Task: estimate the DFT-r2SCAN result for LaAlMoO6 (P312).
Answer: volume of the unit cell 114.6 Å³ and number of formula units Z 1

Q: What does DFT-PBEsol give for HfZr3TiN5 (Cm)?
A: The conventional cell volume is 225.1 Å³ and the number of atoms in the cell is 20.

Task: estimate the DFT-r2SCAN result for tetragonal ScUO<sub>4</sub> (No. 123).
Answer: unit cell volume (6 atoms) 69.90 Å³ and volume per atom 11.65 Å³

Q: What does r2SCAN+U give for monoclinic Li<sub>2</sub>Ni<sub>3</sub>Fe<sub>2</sub>O<sub>7</sub> (No. 8)?
A: The volume of the unit cell is 250.9 Å³ and the number of formula units Z is 2.

Task: estimate the DFT-PBEsol result for tetragonal SrNbPS<sub>2</sub> (No. 123).
Answer: unit cell volume (Z = 1) 110.8 Å³ and volume per atom 22.17 Å³

Q: What does DFT-r2SCAN give for cubic MgTaRuCu (No. 216)?
A: The cell volume V is 240.0 Å³, the number of atoms in the cell is 16 and the volume per atom is 15.00 Å³.

Q: What does DFT-PBE give for rhombohedral HfGeN<sub>2</sub> (No. 160)?
A: The unit cell volume (hexagonal axes, 12 atoms) is 172.8 Å³.

Task: estimate the DFT-PBE result for orthorhombic Y<sub>3</sub>Fe<sub>2</sub>Si<sub>3</sub> (No. 63).
Answer: conventional cell volume (32 atoms) 585.6 Å³

Q: What does DFT (LDA) give for hexagonal TaRu<sub>2</sub>N<sub>3</sub> (No. 187)?
A: The cell volume is 60.02 Å³ and the number of atoms in the cell is 6.

Task: estimate the SevenNet-l3i5 (machine-learned potential) result for α-CsPbI3 (Pm-3m).
Answer: unit cell volume (Z = 1) 260.0 Å³

Task: estimate the DFT-PBE result for tetragonal Ca<sub>2</sub>TiSnO<sub>6</sub> (No. 123).
Answer: volume of the conventional unit cell 125.7 Å³ and number of formula units Z 1

Q: What does DFT (LDA) give for trigonal Al<sub>2</sub>Se<sub>3</sub> (aluminium selenide) (No. 164)?
A: The cell volume is 105.3 Å³ and the number of atoms in the cell is 5.

Task: estimate the DFT (LDA) result for tetragonal LiKMoO<sub>4</sub> (No. 82).
Answer: volume of the conventional unit cell (Z = 2) 247.4 Å³ and volume per atom 17.67 Å³

Q: What does DFT-r2SCAN give for beta-silver metavanadate (No. 8)?
A: The cell volume V is 498.8 Å³ and the number of formula units Z is 8.

Task: estimate the DFT-PBE result for KTiF5 (Cmcm).
Answer: conventional cell volume (28 atoms) 483.6 Å³

Task: estimate the DFT-r2SCAN result for tetragonal Sr<sub>2</sub>GeAl<sub>7</sub> (No. 115).
Answer: cell volume V 222.9 Å³ and number of atoms in the cell 10

Q: What does r2SCAN+rVV10 give for monoclinic C<sub>8</sub>H<sub>6</sub>Br<sub>4</sub> (No. 14)?
A: The cell volume is 506.5 Å³ and the number of atoms in the cell is 36.

Task: estimate the DFT-r2SCAN result for rhombohedral LaYS<sub>2</sub> (No. 166).
Answer: unit-cell volume (hexagonal axes) 278.6 Å³ and number of atoms in the cell 12

Task: estimate the DFT-r2SCAN result for orthorhombic CaCuScSe<sub>3</sub> (No. 63).
Answer: conventional cell volume (24 atoms) 517.0 Å³

Q: What does PBEsol+D3 give for monoclinic InGa<sub>2</sub>AlN<sub>2</sub>P<sub>2</sub> (No. 6)?
A: The cell volume V is 130.6 Å³ and the number of formula units Z is 1.

Task: estimate the DFT-PBE result for tetragonal LaPtAl<sub>2</sub>Si (No. 107).
Answer: unit cell volume 196.8 Å³ and number of formula units Z 2

Task: estimate the SCAN+rVV10 result for La3BiO6 (R-3).
Answer: unit cell volume (hexagonal axes) 1074 Å³ and number of atoms in the cell 60

Q: What does r2SCAN+rVV10 give for monoclinic ZrBrCl (No. 11)?
A: The cell volume is 148.2 Å³ and the number of formula units Z is 2.

Q: What does DFT-r2SCAN give for tetragonal Ni<sub>34</sub>Zn<sub>12</sub>N<sub>11</sub> (No. 123)?
A: The cell volume (57 atoms) is 607.6 Å³ and the volume per atom is 10.66 Å³.

Q: What does DFT-PBE give for orthorhombic Li<sub>7</sub>Sn<sub>2</sub> (No. 65)?
A: The volume of the conventional unit cell (Z = 4) is 638.8 Å³ and the volume per atom is 17.75 Å³.

Task: estimate the PET-OMat-S (machine-learned potential) result for trigonal BaZnO<sub>2</sub> (barium zincate) (No. 152).
Answer: conventional cell volume 210.8 Å³ and number of atoms in the cell 12

Task: estimate the DFT-r2SCAN result for CdTiN2 (P3m1).
Answer: volume of the unit cell (Z = 1) 48.34 Å³ and volume per atom 12.09 Å³

Q: What does LAK give for cubic Zr<sub>3</sub>GeO<sub>8</sub> (No. 215)?
A: The unit cell volume is 133.7 Å³ and the number of formula units Z is 1.

Task: estimate the rigid-ion Morse (force field) result for Mg3CaO4 (Cmmm).
Answer: unit cell volume (16 atoms) 170.4 Å³

Task: estimate the DFT-r2SCAN result for tetragonal AlP (aluminium phosphide) (No. 136).
Answer: unit cell volume (Z = 4) 171.4 Å³ and volume per atom 21.42 Å³

Task: estimate the DFT-r2SCAN result for orthorhombic Fe<sub>3</sub>Pt (No. 71).
Answer: volume of the unit cell (Z = 2) 103.2 Å³ and volume per atom 12.90 Å³

Task: estimate the DFT-r2SCAN result for fergusonite gadolinium tantalate (No. 15).
Answer: volume of the unit cell (24 atoms) 303.4 Å³ and volume per atom 12.64 Å³